Computed values

When nickel(111) on rutile-structured silica(110) is calculated with r2SCAN+rVV10 with HSE06 band edges, the Schottky barrier height for electrons is 4.79 eV. In experiments on Ni on SiO2 (amorphous), the Schottky barrier for electrons is 3.65 eV (film, metal Fermi level to SiO2 conduction band edge, MOS structure).
When Mn2Au(001) deposited on barium triselenide (001) is calculated with r2SCAN+rVV10 with HSE06 band edges (remark: this method failed a lab check: a barrier's change between two metals on one substrate), the Schottky barrier height for electrons is 0.684 eV and the Schottky barrier height for holes is 1.17 eV.
When MgAu(111) deposited on praseodymium oxysulfide (0001) is calculated with r2SCAN+rVV10 with HSE06 band edges (remark: this method failed a lab check: a barrier's change between two metals on one substrate; 4f levels left out), the Schottky barrier height for electrons is 1.04 eV and the Schottky barrier height for holes is 2.84 eV.
When Zr3Al3C5(0001) deposited on strontium bismuth tantalate (100) is calculated with r2SCAN+rVV10 with HSE06 band edges (remark: this method failed a lab check: a barrier's change between two metals on one substrate), the Schottky barrier height for electrons is 0.376 eV and the Schottky barrier height for holes is 3.36 eV.
When niobium diantimonide (20-1) deposited on magnesium iodide (0001) is calculated with r2SCAN+rVV10 with HSE06 band edges (remark: this method failed a lab check: a barrier's change between two metals on one substrate), the Schottky barrier height for electrons is 2.07 eV and the Schottky barrier height for holes is 2.07 eV.
When Hf3Ge(100) deposited on tungsten trioxide (001) is calculated with r2SCAN+rVV10 with HSE06 band edges (remark: this method failed a lab check: a barrier's change between two metals on one substrate), the Schottky barrier height for electrons is -0.82 eV and the Schottky barrier height for holes is 2.48 eV.
When P-3m1 PtTe2(0001) on P-3m1 MgAl2C2(0001) is calculated with r2SCAN+rVV10 with HSE06 band edges (remark: this method failed a lab check: a barrier's change between two metals on one substrate), the Schottky barrier height for electrons is 2.18 eV and the Schottky barrier height for holes is 0.35 eV.
We ran r2SCAN+rVV10 with HSE06 band edges on zinc(0001) deposited on Cu2ZnSiTe4(110) (remark: this method failed a lab check: a barrier's change between two metals on one substrate) and found that its Schottky barrier height for electrons is 0.10 eV and its Schottky barrier height for holes is 0.77 eV.